Computed values

Compound	Symmetry	Method	Remark	Net magnetic moment [μB per formula unit]
triclinic MoCoBr3Cl2	P-1	r²SCAN+rVV10	-	0.00
ZnAlAsSe	R3m	r²SCANh	-	0.00
orthorhombic GaAg3SrSe4	Pnna	DFT-r2SCAN	-	0.00
orthorhombic GaFe4V3	Pmmm	DFT-PBEsol	another spin order may be lower	1.29
orthorhombic UGdTe4	Imm2	r²SCAN+rVV10	-	0.00
monoclinic IrBiF8	P21/m	r²SCAN+rVV10	-	0.00
Ir2S3	Pbcn	r²SCAN+rVV10	-	0.00
awaruite (Ni3Fe)	-	BLYP	-	4.78
trigonal CoAs2O6	P-31m	DFT-r2SCAN	not the ground state	3.00
tetragonal copper(II) niobate	P42/mnm	DFT-r2SCAN	-	1.00
tetragonal Al2Zn6Cd4Ba3	I4/mmm	DFT-r2SCAN	-	0.00
tetragonal Mn5Cr4V	P4/mmm	DFT-r2SCAN	-	3.2
NiGeO3	R32	r²SCAN+rVV10	another spin order may be lower	2.0
trigonal Ga3Rh2Mn	P-3m1	DFT-r2SCAN	-	0.00
triclinic LaPb2F7	P1	DFT-r2SCAN	-	0.00
orthorhombic Mn2BrCl5	Amm2	r²SCAN+U+rVV10	-	8.0
CsVBr3	P63/mmc	DFT-PBE	-	0.00
trigonal Ru3Mg	P-3m1	DFT-r2SCAN	-	0.00
Cs6V2O7	P21/c	DFT-r2SCAN	-	0.00
orthorhombic TaPbS3	Pma2	r²SCAN+rVV10	the magnetic order is undecided	0.1
orthorhombic GeNF	Pca21	r²SCAN+D4	-	0.00
EuY2Pt2	R-3	DFT-r2SCAN	-	7.44
rhombohedral PdCo	R-3m	r²SCAN+rVV10	-	2.23
BeAs2	C2/c	DFT-r2SCAN	-	0.00